Calculated properties

Zr5GaSn3 (P63/mcm) by Eliashberg theory (on r²SCAN's linear response, with PBEsol's spin-orbit correction) => λ⟨ω²⟩ 129.5 meV², logarithmic average phonon frequency ω_log in r2SCAN, including any spin-orbit correction 14.9 meV